Calculated properties

Within HSE06 + SOC, electrons in In4As3P in Pmm2 is found to have a peak relaxation-time-normalized power factor at 300 K of 0.77 ×10¹⁰ W/(m K² s), a peak relaxation-time-normalized power factor at 600 K of 2.1 ×10¹⁰ W/(m K² s) and a peak relaxation-time-normalized power factor at 900 K of 3.9 ×10¹⁰ W/(m K² s). Within HSE06 + SOC, mobile holes (h⁺) in tetragonal Rb2HgSnTe4 in I-42m is found to have a peak relaxation-time-normalized power factor at 300 K of 7.9 ×10¹⁰ W/(m K² s), a peak relaxation-time-normalized power factor at 600 K of 20 ×10¹⁰ W/(m K² s) and a peak relaxation-time-normalized power factor at 900 K of 29 ×10¹⁰ W/(m K² s). Within r²SCAN + SOC, electrons in Bi4MgO8 in P-1 (remark: The undoped crystal's own electrons and holes change the coefficient by 10 μV/K or more up to 10¹⁸ per cm³ at 900 K, and the second set's often at heavier doping and lower temperature too. Those values hang on the gap, and on giving electrons and holes the same relaxation time. r2SCAN usually makes a gap too narrow. HSE06 gives these bands a gap of 1.68 eV) is found to have a peak relaxation-time-normalized power factor at 300 K of 8.8 ×10¹⁰ W/(m K² s), a peak relaxation-time-normalized power factor at 600 K of 20 ×10¹⁰ W/(m K² s) and a peak relaxation-time-normalized power factor at 900 K of 28 ×10¹⁰ W/(m K² s). Conduction-band electrons in monoclinic SrTeSe2 in Pm was studied in HSE06 + SOC, where its peak relaxation-time-normalized power factor at 300 K with S at least 100 μV K⁻¹ in absolute value equals 3.8 ×10¹⁰ W/(m K² s), its peak relaxation-time-normalized power factor at 600 K with S at least 100 μV K⁻¹ in absolute value equals 14 ×10¹⁰ W/(m K² s) and its peak relaxation-time-normalized power factor at 900 K with S at least 100 μV K⁻¹ in absolute value equals 31 ×10¹⁰ W/(m K² s). Within HSE06 + SOC, electrons in BaGaGeH in P3m1 is found to have a peak relaxation-time-normalized power factor at 300 K of 16 ×10¹⁰ W/(m K² s), a peak relaxation-time-normalized power factor at 600 K of 46 ×10¹⁰ W/(m K² s) and a peak relaxation-time-normalized power factor at 900 K of 79 ×10¹⁰ W/(m K² s). Within r²SCAN + SOC, mobile holes (h⁺) in orthorhombic AgSbS in Pnma (remark: The undoped crystal's own electrons and holes change the coefficient by 10 μV/K or more up to 10¹⁸ per cm³ at 300 K, up to 10¹⁹ at 600 K and up to 10²⁰ at 900 K, and the second set's often at heavier doping and lower temperature too. Those values, of which some even have their sign reversed, hang on the gap, and on giving electrons and holes the same relaxation time. r2SCAN usually makes a gap too narrow) is found to have a peak relaxation-time-normalized power factor at 300 K with S at least 100 μV K⁻¹ in absolute value of 2.9 ×10¹⁰ W/(m K² s) and a peak relaxation-time-normalized power factor at 600 K with S at least 100 μV K⁻¹ in absolute value of 20 ×10¹⁰ W/(m K² s). Holes in In3SbS6 in P21/m was studied in HSE06 + SOC, where its peak relaxation-time-normalized power factor at 300 K equals 8.5 ×10¹⁰ W/(m K² s), its peak relaxation-time-normalized power factor at 600 K equals 16 ×10¹⁰ W/(m K² s) and its peak relaxation-time-normalized power factor at 900 K equals 21 ×10¹⁰ W/(m K² s). Holes in AgIr(SO4)2 in C2/m was studied in HSE06 + SOC, where its peak relaxation-time-normalized power factor at 300 K equals 14 ×10¹⁰ W/(m K² s), its peak relaxation-time-normalized power factor at 600 K equals 17 ×10¹⁰ W/(m K² s) and its peak relaxation-time-normalized power factor at 900 K equals 16 ×10¹⁰ W/(m K² s). Within HSE06 + SOC, mobile holes (h⁺) in γ-nitrate of potash is found to have a peak relaxation-time-normalized power factor at 300 K of 9.8 ×10¹⁰ W/(m K² s), a peak relaxation-time-normalized power factor at 600 K of 19 ×10¹⁰ W/(m K² s) and a peak relaxation-time-normalized power factor at 900 K of 20 ×10¹⁰ W/(m K² s). Mobile holes (h⁺) in tetragonal yttrium tetraboride in P4/mbm was studied in r²SCAN + SOC (remark: The undoped crystal's own electrons and holes change the coefficient by 10 μV/K or more up to 10²¹ per cm³ at 300 K, up to 10²¹ at 600 K and up to 10²¹ at 900 K, and the second set's often at heavier doping and lower temperature too. Those values hang on the overlap, and on giving electrons and holes the same relaxation time. r2SCAN can close a real gap. HSE06 gives these bands no gap), where its peak relaxation-time-normalized power factor at 300 K equals 0.11 ×10¹⁰ W/(m K² s), its peak relaxation-time-normalized power factor at 600 K equals 1.2 ×10¹⁰ W/(m K² s) and its peak relaxation-time-normalized power factor at 900 K equals 2.9 ×10¹⁰ W/(m K² s). Conduction-band electrons in orthorhombic NaCdSb in Pnma was studied in r²SCAN + SOC (remark: The undoped crystal's own electrons and holes change the coefficient by 10 μV/K or more up to 10¹⁹ per cm³ at 600 K and up to 10¹⁹ at 900 K, and the second set's often at heavier doping and lower temperature too. Those values hang on the gap, and on giving electrons and holes the same relaxation time. r2SCAN usually makes a gap too narrow. HSE06 gives these bands a gap of 0.43 eV), where its peak relaxation-time-normalized power factor at 300 K with S at least 100 μV K⁻¹ in absolute value equals 5.5 ×10¹⁰ W/(m K² s), its peak relaxation-time-normalized power factor at 600 K with S at least 100 μV K⁻¹ in absolute value equals 17 ×10¹⁰ W/(m K² s) and its peak relaxation-time-normalized power factor at 900 K with S at least 100 μV K⁻¹ in absolute value equals 52 ×10¹⁰ W/(m K² s). Conduction-band electrons in tetragonal AgCd2AlO4 in I-42m was studied in r²SCAN + SOC (remark: The undoped crystal's own electrons and holes change the coefficient by 10 μV/K or more up to 10¹⁸ per cm³ at 300 K, up to 10¹⁹ at 600 K and up to 10¹⁹ at 900 K, and the second set's often at heavier doping and lower temperature too. Those values hang on the gap, and on giving electrons and holes the same relaxation time. r2SCAN usually makes a gap too narrow. HSE06 gives these bands a gap of 1.34 eV), where its peak relaxation-time-normalized power factor at 300 K equals 1.9 ×10¹⁰ W/(m K² s), its peak relaxation-time-normalized power factor at 600 K equals 5.2 ×10¹⁰ W/(m K² s) and its peak relaxation-time-normalized power factor at 900 K equals 9.1 ×10¹⁰ W/(m K² s). Conduction-band electrons in orthorhombic Ba3SiO in Imma was studied in r²SCAN + SOC (remark: The undoped crystal's own electrons and holes change the coefficient by 10 μV/K or more up to 10¹⁸ per cm³ at 300 K, up to 10¹⁹ at 600 K and up to 10²⁰ at 900 K, and the second set's often at heavier doping and lower temperature too. Those values hang on the gap, and on giving electrons and holes the same relaxation time. r2SCAN usually makes a gap too narrow. HSE06 gives these bands a gap of 0.34 eV), where its peak relaxation-time-normalized power factor at 300 K with S at least 100 μV K⁻¹ in absolute value equals 5.2 ×10¹⁰ W/(m K² s) and its peak relaxation-time-normalized power factor at 900 K with S at least 100 μV K⁻¹ in absolute value equals 33 ×10¹⁰ W/(m K² s). Within HSE06 + SOC, electrons in Sb4Se3 in R-3m is found to have a peak relaxation-time-normalized power factor at 300 K of 18 ×10¹⁰ W/(m K² s), a peak relaxation-time-normalized power factor at 600 K of 46 ×10¹⁰ W/(m K² s) and a peak relaxation-time-normalized power factor at 900 K of 63 ×10¹⁰ W/(m K² s). Mobile holes (h⁺) in rhombohedral CuPO3 in R-3 was studied in r²SCAN + SOC (remark: The holes are so heavy that they may hop rather than move in bands, which the calculation assumes), where its peak relaxation-time-normalized power factor at 300 K equals 4.9 ×10¹⁰ W/(m K² s), its peak relaxation-time-normalized power factor at 600 K equals 6.2 ×10¹⁰ W/(m K² s) and its peak relaxation-time-normalized power factor at 900 K equals 7.6 ×10¹⁰ W/(m K² s). Conduction-band electrons in chalcopyrite In0.5Ga0.5As was studied in r²SCAN + SOC (remark: The undoped crystal's own electrons and holes change the coefficient by 10 μV/K or more up to 10¹⁸ per cm³ at 900 K, and the second set's often at heavier doping and lower temperature too. Those values hang on the gap, and on giving electrons and holes the same relaxation time. r2SCAN usually makes a gap too narrow. HSE06 gives these bands a gap of 0.80 eV), where its peak relaxation-time-normalized power factor at 600 K with S at least 100 μV K⁻¹ in absolute value equals 1.9 ×10¹⁰ W/(m K² s) and its peak relaxation-time-normalized power factor at 900 K with S at least 100 μV K⁻¹ in absolute value equals 4.4 ×10¹⁰ W/(m K² s). Mobile holes (h⁺) in orthorhombic MgNb2O4 in Pbcm was studied in HSE06 + SOC, where its peak relaxation-time-normalized power factor at 300 K equals 3.4 ×10¹⁰ W/(m K² s), its peak relaxation-time-normalized power factor at 600 K equals 9.6 ×10¹⁰ W/(m K² s) and its peak relaxation-time-normalized power factor at 900 K equals 18 ×10¹⁰ W/(m K² s). Mobile holes (h⁺) in monoclinic SrMg3Si2 in C2/m was studied in HSE06 + SOC, where its peak relaxation-time-normalized power factor at 300 K equals 2.1 ×10¹⁰ W/(m K² s), its peak relaxation-time-normalized power factor at 600 K equals 8.6 ×10¹⁰ W/(m K² s) and its peak relaxation-time-normalized power factor at 900 K equals 19 ×10¹⁰ W/(m K² s). Within r²SCAN + SOC, mobile holes (h⁺) in tetragonal ordered ZnTe0.5Se0.5 in P-4m2 is found to have a peak relaxation-time-normalized power factor at 300 K with S at least 100 μV K⁻¹ in absolute value of 5.4 ×10¹⁰ W/(m K² s) and a peak relaxation-time-normalized power factor at 600 K with S at least 100 μV K⁻¹ in absolute value of 19 ×10¹⁰ W/(m K² s). Electrons in In2TeSe2 in C2/m was studied in HSE06 + SOC, where its peak relaxation-time-normalized power factor at 300 K equals 13 ×10¹⁰ W/(m K² s), its peak relaxation-time-normalized power factor at 600 K equals 34 ×10¹⁰ W/(m K² s) and its peak relaxation-time-normalized power factor at 900 K equals 51 ×10¹⁰ W/(m K² s). Conduction-band electrons in rhombohedral BiSc(BO3)2 in R-3 was studied in r²SCAN + SOC, where its peak relaxation-time-normalized power factor at 300 K equals 15 ×10¹⁰ W/(m K² s), its peak relaxation-time-normalized power factor at 600 K equals 28 ×10¹⁰ W/(m K² s) and its peak relaxation-time-normalized power factor at 900 K equals 30 ×10¹⁰ W/(m K² s). Within r²SCAN + SOC, conduction-band electrons in half-Heusler NbRuSb in F-43m (remark: The undoped crystal's own electrons and holes change the coefficient by 10 μV/K or more up to 10¹⁸ per cm³ at 600 K and up to 10¹⁹ at 900 K, and the second set's often at heavier doping and lower temperature too. Those values hang on the gap, and on giving electrons and holes the same relaxation time. HSE06 gives these bands a gap of 1.00 eV) is found to have a peak relaxation-time-normalized power factor at 600 K with S at least 100 μV K⁻¹ in absolute value of 20 ×10¹⁰ W/(m K² s). Conduction-band electrons in trigonal HgAs2O6 in P-31m was studied in r²SCAN + SOC, where its peak relaxation-time-normalized power factor at 300 K equals 2.0 ×10¹⁰ W/(m K² s), its peak relaxation-time-normalized power factor at 600 K equals 5.4 ×10¹⁰ W/(m K² s) and its peak relaxation-time-normalized power factor at 900 K equals 9.7 ×10¹⁰ W/(m K² s). Within r²SCAN + SOC, mobile holes (h⁺) in rhombohedral Cu3ScS3 in R-3 (remark: The undoped crystal's own electrons and holes change the coefficient by 10 μV/K or more up to 10¹⁸ per cm³ at 900 K, and the second set's often at heavier doping and lower temperature too. Those values hang on the gap, and on giving electrons and holes the same relaxation time. r2SCAN usually makes a gap too narrow. HSE06 gives these bands a gap of 1.95 eV) is found to have a peak relaxation-time-normalized power factor at 300 K of 15 ×10¹⁰ W/(m K² s), a peak relaxation-time-normalized power factor at 600 K of 42 ×10¹⁰ W/(m K² s) and a peak relaxation-time-normalized power factor at 900 K of 62 ×10¹⁰ W/(m K² s).